Calculated properties

[BEEF-vdW] C₆Cl₄S₆Fe₂ (C2/m, monoclinic), at 2 gigapascals: mean atomic volume = 23.7 A^3/atom
[r2SCAN shifted to the HSE06 gap + spin-orbit coupling] PbS (lead sulfide) (P6₃/m, hexagonal): n(0) = 3.28, high-frequency dielectric constant ε∞ = 10.7, real refractive index (589 nm) = 4.03, static electronic birefringence = 0.350, Δn(589 nm) = 0.320, E_onset (direct absorption, α = 1/μm) = 1.69 eV [measured: PbS (Fm-3m): refractive index 4.19 (at 6000 nm), electronic permittivity 17.2 (298 K)]
[r2SCAN+rVV10] NdPdBi (F-43m, cubic), for T = 300 K: phonon frequency at which cumulative κ_lat reaches 50% of the total = 53 cm-1, phonon frequency at which cumulative κ_lat reaches 90% of the total = 98 cm-1
[r2SCAN+rVV10] Fm-3m NbN(100) on Fm-3m CaO(100): minimum interfacial distance = 2.28 Å, interface dipole = 1.53 eV
[DFT-r2SCAN] Na₂PuHfS₄ (P2/m, monoclinic): Pu-site μ_spin magnitude (incl. SOC) = 4.70 μ_B
[DFT-r2SCAN] K₂Be(C₂O₄)₂ (potassium beryllium oxalate) (Pnma, orthorhombic), for T = 300 K: phonon frequency at which cumulative κ_lat reaches 50% of the total = 45 cm-1, phonon frequency at which cumulative κ_lat reaches 90% of the total = 93 cm-1
[r2SCAN+U] YCrIrO₆ (P-31c, trigonal), for T = 600 K: 100 × F_cubic/F_harmonic at classical thermal displacements = 22, percent 4-phonon contribution to τ⁻¹ of heat-carrying phonons = 7, tunnelling contribution as a percentage of thermal conductivity = 9
[DFT (LDA)] InAlBP₃ (11-20) (P3m1, trigonal), film thickness 5.6 Å (remark: doubtful: it includes the strain energy of another functional's geometry): E_surf = 0.54 J m-2
[r2SCAN+rVV10 with HSE06 band edges] BaCaZnP₂ (Cmc2₁, orthorhombic), C-on-P substitution, Wyckoff site 4a, (x, y, z) = (0, 0.16, 0.55), atomic chemical potentials minimizing the defect formation energy: formation energy with the Fermi level at midgap = 2.67 eV
[r2SCAN+rVV10] amorphous aluminum boron sodium silicon oxide (B/(Al+B+Na+Si) = 0.26, Na/(Al+B+Na+Si) = 0.12, Si/(Al+B+Na+Si) = 0.09) (remark: a learned potential made the glass; this method failed its lab check; its conductivities tend to be low): 600 K thermal conductivity by the Allen-Feldman (AF) method = 1.10 W/(m K)
[DFT-r2SCAN] SrMgSn(PO4)2 (P-1): heat capacity per unit mass at constant volume and 298 K = 0.530 J/(g K)
[DFT-PBEsol] BaAl₂TiO₆ (R-3, rhombohedral) (remark: without LO-TO splitting): top zone-centre optical mode = 656 cm-1
[MACE-MPA-0 (machine-learned potential)] PtPdCu₆ (P4/mmm, tetragonal): lowest zone-center optical phonon frequency (negative if imaginary) = 93.95 cm-1
[DFT-r2SCAN] ordered Ca₂Zn₀.₅Cd₀.₅Si (P4/mmm, tetragonal): mean atomic volume = 24.2 A^3/atom
[r2SCAN+U] Y₃FeO₆ (Cmc2₁, orthorhombic): C11 = 262 GPa, C12 = 80.3 GPa, C13 = 90.1 GPa, C22 = 246 GPa, C23 = 88.7 GPa, C33 = 316 GPa
[r2SCAN+SOC] Cd4SbAsCl2 (I-4): theoretical Eg (direct) = 0.915 eV
[DFT-r2SCAN] BaZnGaAl2 (I4mm): worst-axis resistivity scaling figure of merit ρ0 × λ = 30.2 ×10⁻¹⁶ Ω m²
[r2SCAN with HSE06 band edges] Na2Ca3Si6O16 (P-1), interstitial Si: (2+/4+) defect level above the top of the valence band = 2.79 eV, (2+/4+) defect level below the bottom of the conduction band = 3.30 eV, (2-/-) defect level above the top of the valence band = 5.31 eV, (2-/-) defect level below the bottom of the conduction band = 0.78 eV
[PET-OMAD-S (machine-learned potential)] AlGa2N3 (Cmc21): E_f = -0.91 eV/atom
[r2SCAN+rVV10] 1L MoTe₂/TaS₂ interface: unrelaxed work of adhesion = 0.350 J m-2, sheet-to-surface distance = 3.46 Å, work function Φ of the contact = 6.09 eV, vacuum level change (sheet-covered minus bare surface) = -0.982 eV
[r2SCAN+rVV10] FrAgCu2Se2 (C2/m): Cu quadrupolar coupling constant CQ (absolute value) = 39.4 MHz, highest NQR transition frequency for Cu = 19.7 MHz, Vzz at the Se nucleus = 10.0 ×10²¹ V/m², EFG asymmetry parameter η at the Se site = 0.29
[DFT-HSE06] HfS₂ (hafnium disulfide) (Fd-3m, cubic), Cl-on-S substitution: (0/+) defect level above the top of the valence band = 1.43 eV, (0/+) defect level below the bottom of the conduction band = 0.00 eV
[r2SCAN+U] NiInO₃ (Pnma, orthorhombic): theoretical band gap in the semiconducting spin channel = 2.76 eV
[DFT-r2SCAN] A15 V₃Rh: bare conduction-electron plasma energy Ep = 3.76 eV, ħω of the lowest plasmon = 10.89 eV, Q_LSP (−ε′/ε″) at 633 nm = 0.36, solar absorptance of an opaque sample = 32 %, T_lum (film thickness 10 nm) = 12 %, average imaginary part of the interband relative permittivity (800–2500 nm) = 70
[r2SCAN+rVV10] K₄Tb₃YS₈ (R-3m, rhombohedral): ab-plane hole mass = 0.62 m₀, hole effective mass along the c axis = 3.6 m₀
[Boltzmann equation in r2SCAN+rVV10] MgGaAlS₄ (I-4, tetragonal): fraction of the phonon thermal conductivity carried by interband tunneling at 300 K (r2SCAN BTE) = 1.00 %, ratio of largest to smallest principal lattice thermal conductivity at 300 K from the phonon Boltzmann equation at the r²SCAN level = 1.36, lowest principal lattice thermal conductivity at 300 K from the phonon Boltzmann equation with r2SCAN force constants = 9.84 W/(m K), mean fractional phonon linewidth at T = 300 K from r²SCAN Boltzmann transport calculations = 0.80 %, average κ_lat (r2SCAN+vdW, 300 K) = 11.03 W/(m K)
[DFT-r2SCAN] Rb2InBiI6 (R3): mean atomic volume = 48.7 A^3/atom
[r2SCAN with independent particles and HSEsol's gap] InSbTe₃ (R3m, rhombohedral), gap: own, wavelength: 589, thickness: 500: polarization-dependent absorption edge shift = 0.09 eV, linear absorption coefficient at a wavelength of 589 nm = 53.36 per μm, maximum theoretical power conversion efficiency (PCE) of a solar absorber layer 500 nm thick = 1.6 %, IPA optical dielectric constant = 24.90
[DFT-r2SCAN] RbZr₂N₃ (P-3m1, trigonal): net magnetic moment μ = 0.00 μ_B/atom
[DFT-r2SCAN] HfCuSi₂ (001) (P4/nmm, tetragonal), outermost layer 2 Cu, subsurface Si and, on the other side, outermost layer Si, subsurface Hf: γ_avg = 2.07 J m-2, mean direction-averaged surface stress (tensile positive) = 1.1 N/m
[vdW-DF] YFI₂ (P6₃/mmc, hexagonal), +1.5% biaxial strain parallel to (11-20): mean atomic volume = 30.6 A^3/atom
[PBEsol+DMFT] double perovskite Ba2MoNiO6 (Fm-3m) (remark: not the ground state): highest long-lived on-site d-electron moment in the paramagnetic (PM) phase = 1.847 μ_B, maximum short-time (τ = 0) d-shell moment = 1.898 μ_B